First-principles data

When K2Ni3Ge5O14 [P-1, no. 2] is calculated with r2SCAN+U (remark: without scattering by spins), the r2SCAN+U BTE mean phonon thermal conductivity at 300 K neglecting phonon-isotope scattering is 1.84 W/m-K.